| crystal | space group | functional | result |
|---|---|---|---|
| Ga1 Hf1 Li1 Pt1 | F-43m | PBEsol | unit-cell volume 242.2 Å³; number of formula units Z 4 |
| Co4 Nb3 Si4 Ti1 | Pm | HSE06 | unit cell volume 176.1 Å³; number of formula units Z 1 |